Calculated properties

Within PBEsol+DMFT, TaW₂MoAs₄ (Pmm2) (fixed TaW₂MoP₄ cell) is found to have a coefficient of the T-linear term in the electronic heat capacity of 9.608 mJ/(mol K²).
Within r2SCAN, V₂Al (I4/mmm) is found to have a frequency of the lowest Γ-point optical mode (negative values denote imaginary frequencies) of 276.6 cm-1, a mean coefficient of linear thermal expansion at T = 300 K of 6.592 10⁻⁶/K, a Grüneisen coefficient at a temperature of 300 K of 1.188, an isobaric heat capacity C_p at T = 300 K of 68.37 J/(mol K) and a S at 298.15 K of 71.46 J/(mol K).
FePd₈Ga₂ (C2/m) was studied in r2SCAN, where its distance to the convex hull equals 48 meV/atom, its atomization energy per atom equals 4.30 eV/atom, its D(E_F) equals 0.46 per eV per atom, its band-structure Sommerfeld coefficient γ_band equals 12.0 mJ/(mol K²) and its density equals 10.8 g cm⁻³.
NaMnCrF₆ (P321) was studied in r²SCAN+U, where its lattice vibrational entropy at 50 K equals 15.3 J/(mol K), its lattice vibrational entropy at 100 K equals 56.7 J/(mol K), its lattice vibrational entropy at 200 K equals 143.1 J/(mol K), its lattice vibrational entropy at 298 K equals 213.3 J/(mol K), its lattice vibrational entropy at 600 K equals 355.5 J/(mol K) and its lattice vibrational entropy at 1000 K equals 467.1 J/(mol K).
ZnCo₄S₈ (F-43m) was studied in r2SCAN, where its distance to the convex hull equals 81 meV/atom, its atomization energy per atom equals 3.87 eV/atom, its D(E_F) equals 0.89 per eV per atom, its band-structure Sommerfeld coefficient γ_band equals 27.4 mJ/(mol K²) and its density equals 4.35 g cm⁻³.
Ba₂Au₆InGa (C2/m) was studied in r2SCAN, where its distance to the convex hull equals 67 meV/atom, its atomization energy per atom equals 3.55 eV/atom, its D(E_F) equals 0.34 per eV per atom, its band-structure Sommerfeld coefficient γ_band equals 8.0 mJ/(mol K²), its density equals 10.48 g cm⁻³ and its formation enthalpy with spin-orbit coupling equals -0.557 eV/atom.
Within r²SCAN+rVV10, Ge₁₇In₂₀Te₆₃ glass (remark: a learned potential made the glass) is found to have a vibrational contribution to the entropy at 300 K of 5.76 k_B per atom and a zero point energy E_ZP of 19.1 meV/atom.
Within PBEsol+DMFT, NbO (P4/nmm) (on the lattice of VO) is found to have a coefficient of the T-linear term in the electronic heat capacity of 1.704 mJ/(mol K²). Experiment gives unstrained NbO (ordered defect NaCl, Pm-3m) a Sommerfeld coefficient of 2.48 mJ/(mol K²).
TaCo₃Zn₂ (Cmmm) was studied in r2SCAN, where its distance to the convex hull equals 43 meV/atom, its atomization energy per atom equals 4.30 eV/atom, its D(E_F) equals 0.30 per eV per atom, its band-structure Sommerfeld coefficient γ_band equals 4.26 mJ/(mol K²), its density equals 10.78 g cm⁻³ and its formation enthalpy with spin-orbit coupling equals -0.123 eV/atom.
Within r2SCAN, Sc₂Co₂Si (Immm) is found to have a distance to the convex hull of 84 meV/atom, an atomization energy per atom of 4.94 eV/atom, a D(E_F) of 0.50 per eV per atom, a band-structure Sommerfeld coefficient γ_band of 5.95 mJ/(mol K²) and a density of 5.13 g cm⁻³.
Within r2SCAN, Sc3MgZn8 (R3m) is found to have a distance to the convex hull of 15 meV/atom, an atomization energy per atom of 2.47 eV/atom, a D(E_F) of 0.49 per eV per atom, a band-structure Sommerfeld coefficient γ_band of 13.9 mJ/(mol K²) and a density of 5.75 g cm⁻³.
Ag₂MgInS₄ (I-4) was studied in r2SCAN, where its distance to the convex hull equals 95 meV/atom, its atomization energy per atom equals 3.35 eV/atom, its D(E_F) equals 0.85 per eV per atom, its band-structure Sommerfeld coefficient γ_band equals 16.00 mJ/(mol K²) and its density equals 4.23 g cm⁻³.
Within r2SCAN, Cs₂PtTeO₆ (P-3m1) is found to have an isochoric heat capacity C_V at T = 50 K of 66 J/(mol K), an isochoric heat capacity C_V at T = 100 K of 100 J/(mol K), an isochoric heat capacity C_V at T = 200 K of 159 J/(mol K), an isochoric heat capacity C_V at T = 298 K of 195 J/(mol K), an isochoric heat capacity C_V at T = 600 K of 232 J/(mol K) and an isochoric heat capacity C_V at T = 1000 K of 243 J/(mol K).
Within PBEsol+DMFT, CuAl2-type FeGe₂ (biaxially strained by +2.4% in the (110) plane) is found to have a coefficient of the T-linear term in the electronic heat capacity of 35.10 mJ/(mol K²).
Within r²SCAN+rVV10, Sn₃Se₄ (R-3m) is found to have a lattice vibrational entropy at 50 K of 50.4 J/(mol K), a lattice vibrational entropy at 100 K of 130.2 J/(mol K), a lattice vibrational entropy at 200 K of 237.3 J/(mol K), a lattice vibrational entropy at 298 K of 304.5 J/(mol K), a lattice vibrational entropy at 600 K of 424.9 J/(mol K) and a lattice vibrational entropy at 1000 K of 513.8 J/(mol K).
Within r2SCAN, Gd11Y5O24 (C2) is found to have a lattice vibrational entropy at 50 K of 60 J/(mol K), a lattice vibrational entropy at 100 K of 224 J/(mol K), a lattice vibrational entropy at 200 K of 584 J/(mol K), a lattice vibrational entropy at 298 K of 888 J/(mol K), a lattice vibrational entropy at 600 K of 1516 J/(mol K) and a lattice vibrational entropy at 1000 K of 2008 J/(mol K).
Within r2SCAN, NaDyPd₆O₈ (Pm-3) is found to have a distance to the convex hull of 0.0 meV/atom, a D(E_F) of 0.14 per eV per atom, a band-structure Sommerfeld coefficient γ_band of 5.3 mJ/(mol K²) and a density of 8.31 g cm⁻³.
La₂NiSi (Amm2) was studied in r2SCAN, where its distance to the convex hull equals 33 meV/atom, its atomization energy per atom equals 4.87 eV/atom, its D(E_F) equals 0.66 per eV per atom, its band-structure Sommerfeld coefficient γ_band equals 6.24 mJ/(mol K²) and its density equals 6.26 g cm⁻³.
Pr₂B₄O₈ICl (P1) was studied in r²SCAN+rVV10, harmonic, where its r2SCAN ratio of the top to the bottom of the first phonon gap (1 if gapless) equals 1.07, its r2SCAN zero-point vibrational energy equals 97.6 meV/atom and its phonon entropy at 298 K calculated with r2SCAN equals 307 J/(mol K).
Within PBEsol+DMFT, V2CrB6 (P6/mmm) is found to have a coefficient of the T-linear term in the electronic heat capacity of 17.145 mJ/(mol K²).
ScHf2Pd4Ge4 (Immm) was studied in r2SCAN, where its distance to the convex hull equals 46 meV/atom, its atomization energy per atom equals 5.19 eV/atom, its D(E_F) equals 0.45 per eV per atom, its band-structure Sommerfeld coefficient γ_band equals 11.7 mJ/(mol K²), its density equals 9.96 g cm⁻³ and its formation enthalpy with spin-orbit coupling equals -0.762 eV/atom.
NbVCo₁₀ (C2/m) was studied in PBEsol+DMFT, where its coefficient of the T-linear term in the electronic heat capacity equals 96.90 mJ/(mol K²).
Within r²SCAN+rVV10, Fr₂S₂ (Immm) is found to have a lattice vibrational entropy at 50 K of 57.2 J/(mol K), a lattice vibrational entropy at 100 K of 106.4 J/(mol K), a lattice vibrational entropy at 200 K of 166.8 J/(mol K), a lattice vibrational entropy at 298 K of 204.0 J/(mol K), a lattice vibrational entropy at 600 K of 272.0 J/(mol K) and a lattice vibrational entropy at 1000 K of 322.8 J/(mol K).
Within r2SCAN, CaLa₄Y₄ (P-1) is found to have a distance to the convex hull of 55 meV/atom, an atomization energy per atom of 3.76 eV/atom, a D(E_F) of 0.98 per eV per atom, a band-structure Sommerfeld coefficient γ_band of 20.70 mJ/(mol K²) and a density of 4.80 g cm⁻³.
Within r²SCAN+rVV10, Mg2ZnBi2 (Ibam) is found to have a lattice vibrational entropy at 50 K of 42.5 J/(mol K), a lattice vibrational entropy at 100 K of 97.5 J/(mol K), a lattice vibrational entropy at 200 K of 172.0 J/(mol K), a lattice vibrational entropy at 298 K of 219.5 J/(mol K), a lattice vibrational entropy at 600 K of 305.0 J/(mol K) and a lattice vibrational entropy at 1000 K of 368.5 J/(mol K).
Within r2SCAN, SrRh₂SnSb (P4/nmm) is found to have a distance to the convex hull of 39 meV/atom, an atomization energy per atom of 4.41 eV/atom, a D(E_F) of 0.53 per eV per atom, a band-structure Sommerfeld coefficient γ_band of 6.20 mJ/(mol K²), a density of 7.97 g cm⁻³ and a formation enthalpy with spin-orbit coupling of -0.706 eV/atom.
Sc₅IrAu₄ (P4/mmm) was studied in r2SCAN, where its distance to the convex hull equals 15 meV/atom, its atomization energy per atom equals 4.99 eV/atom, its D(E_F) equals 0.60 per eV per atom, its band-structure Sommerfeld coefficient γ_band equals 14.2 mJ/(mol K²), its density equals 10.65 g cm⁻³ and its formation enthalpy with spin-orbit coupling equals -0.921 eV/atom.
Within PBEsol+DMFT, Pt₂NiAl₃ (R3m) is found to have a coefficient of the T-linear term in the electronic heat capacity of 8.478 mJ/(mol K²).
CaYNi₄ (F-43m) was studied in r²SCAN, harmonic, where its r2SCAN ratio of the top to the bottom of the first phonon gap (1 if gapless) equals 1, its r2SCAN zero-point vibrational energy equals 31.1 meV/atom and its phonon entropy at 298 K calculated with r2SCAN equals 194.4 J/(mol K).
Within r2SCAN, TiV2Mo (Immm) is found to have a distance to the convex hull of 36 meV/atom, an atomization energy per atom of 4.96 eV/atom, a D(E_F) of 1.11 per eV per atom, a band-structure Sommerfeld coefficient γ_band of 10.44 mJ/(mol K²) and a density of 6.90 g cm⁻³.
Zr₅Ru₆Al (Immm) was studied in r2SCAN, where its distance to the convex hull equals 0.0 meV/atom, its atomization energy per atom equals 6.56 eV/atom, its D(E_F) equals 0.21 per eV per atom, its band-structure Sommerfeld coefficient γ_band equals 6.0 mJ/(mol K²) and its density equals 9.03 g cm⁻³.
Within r²SCAN+rVV10, Cs2MgU2Te6 (C2/m) is found to have a distance to the convex hull of 47 meV/atom, an atomization energy per atom of 3.88 eV/atom, a D(E_F) of 0.16 per eV per atom, a band-structure Sommerfeld coefficient γ_band of 4.3 mJ/(mol K²), a density of 5.62 g cm⁻³ and a formation enthalpy with spin-orbit coupling of -1.119 eV/atom.